Mg2RaSb2 (P-3m1, No. 164); r2SCAN+rVV10; unit cell volume: 167.1 Å³; number of formula units Z: 1; volume per atom: 33.42 Å³
V2CuCa2KO8 (P-1, No. 2); hybrid DFT (HSE06); unit cell volume: 469.6 Å³; number of formula units Z: 2; volume per atom: 16.77 Å³